{"formula": "Sr2YCu2CrO8", "sg": "P4/mmm", "xc": "r2SCAN+SOC", "orbital moments (spins along c, Cu) [μB]": 0.061, "orbital moments (spins along c, Cr) [μB]": -0.025, "orbital moments (spins along a, Cu) [μB]": 0.020, "orbital moments (spins along a, Cr) [μB]": -0.018}
{"formula": "S₃V", "sg": "P2₁/m", "xc": "r2SCAN+SOC", "orbital moments (spins along [0.42 0.05 1], V) [μB]": -0.011, "orbital moments (spins along [1 0.60 −0.06], V) [μB]": -0.013}
{"formula": "CrO₃Tl", "sg": "Pnma", "xc": "r2SCAN+SOC", "orbital moments (spins along b, Cr) [μB]": -0.025, "orbital moments (spins along c, Cr) [μB]": -0.026}
{"formula": "Al₂Cu₄MnTi", "sg": "P4/mmm", "xc": "r2SCAN+SOC", "orbital moments (spins along c, Ti) [μB]": 0.000, "orbital moments (spins along a, Ti) [μB]": -0.003}
{"formula": "CrMnO₃", "sg": "P1̄", "xc": "r2SCAN+SOC", "orbital moments (spins along [−0.82 1 −0.48], Mn) [μB]": -0.020, "orbital moments (spins along [−0.82 1 −0.48], Cr) [μB]": -0.024}
{"formula": "MgMnRu2C", "sg": "P4/mmm", "xc": "r2SCAN+SOC", "orbital moments (spins along a, Mn) [μB]": 0.039}
{"formula": "Cr2FeIr", "sg": "Pmmm", "xc": "r2SCAN+SOC", "orbital moments (spins along a, Fe) [μB]": 0.080, "orbital moments (spins along b, Fe) [μB]": 0.072}
{"formula": "Au₂MnPd", "sg": "P4/mmm", "xc": "r2SCAN+SOC", "orbital moments (spins along c, Pd) [μB]": 0.014, "orbital moments (spins along c, Au) [μB]": 0.019, "orbital moments (spins along a, Au) [μB]": 0.028}
{"formula": "AuCoO₄Rb₂", "sg": "Amm2", "xc": "r2SCAN+SOC", "orbital moments (spins along a, Co) [μB]": 0.077, "orbital moments (spins along c, Co) [μB]": 0.082}
{"formula": "CoGaLaN", "sg": "P4/nmm", "xc": "r2SCAN+SOC", "orbital moments (spins along c, Co) [μB]": 0.029}
{"formula": "C₂FeY", "sg": "Cc", "xc": "r2SCAN+SOC", "orbital moments (spins along b, Fe) [μB]": 0.029}
{"formula": "CrSi₂Zr₆", "sg": "P6̄2m", "xc": "r2SCAN+SOC", "orbital moments (spins along c, Cr) [μB]": -0.030, "orbital moments (spins along [210], Cr) [μB]": -0.034}
{"formula": "mcconnellite (cuprous chromite)", "xc": "r2SCAN+SOC", "orbital moments (spins along a, Cr) [μB]": -0.023}
{"formula": "CoGeLa", "sg": "P4/nmm", "xc": "r2SCAN+SOC", "orbital moments (spins along [1 −1 0.21], La) [μB]": -0.005, "orbital moments (spins along [1 −1 0.21], Co) [μB]": 0.069, "orbital moments (spins along [110], La) [μB]": -0.006, "orbital moments (spins along [110], Co) [μB]": 0.070}
{"formula": "IrNi₄Ti", "sg": "C2/m", "xc": "r2SCAN+SOC", "orbital moments (spins along [1 0 −0.16], Ti) [μB]": -0.004, "orbital moments (spins along b, Ti) [μB]": -0.002}
{"formula": "Ti2FeIr9", "sg": "P4/mmm", "xc": "r2SCAN+SOC", "orbital moments (spins along a, Ti) [μB]": 0.000}
{"formula": "F₆Fr₂RbV", "sg": "R3̄m", "xc": "r2SCAN+SOC", "orbital moments (spins along c, V) [μB]": -0.025}
{"formula": "GaIrNiZn", "sg": "F4̄3m", "xc": "r2SCAN+SOC", "orbital moments (spins along a, Ni) [μB]": 0.015, "orbital moments (spins along a, Ir) [μB]": 0.009}
{"formula": "Al₂AuCrIr₂Ti₂", "sg": "P4̄m2", "xc": "r2SCAN+SOC", "orbital moments (spins along a, Au) [μB]": 0.010}
{"formula": "MoNiPt₆", "sg": "P4/mmm", "xc": "r2SCAN+SOC", "orbital moments (spins along c, Ni) [μB]": 0.065, "orbital moments (spins along b, Ni) [μB]": 0.044}
{"formula": "Ni₆RhV", "sg": "Amm2", "xc": "r2SCAN+SOC", "orbital moments (spins along a, V) [μB]": -0.010, "orbital moments (spins along b, V) [μB]": -0.006}
{"formula": "CuMnNi₂", "sg": "I4/mmm", "xc": "r2SCAN+SOC", "orbital moments (spins along c, Ni) [μB]": 0.024, "orbital moments (spins along c, Cu) [μB]": 0.002, "orbital moments (spins along a, Cu) [μB]": 0.003}
{"formula": "LaCrF6", "sg": "R-3m", "xc": "r2SCAN+SOC", "orbital moments (spins along c, Cr) [μB]": -0.024, "orbital moments (spins along [110], Cr) [μB]": -0.026}
{"formula": "BaMnCr2O8", "sg": "P-3m1", "xc": "r2SCAN+SOC", "orbital moments (spins along c, Mn) [μB]": -0.002, "orbital moments (spins along c, Cr) [μB]": -0.002, "orbital moments (spins along a, Mn) [μB]": -0.003, "orbital moments (spins along a, Cr) [μB]": -0.001}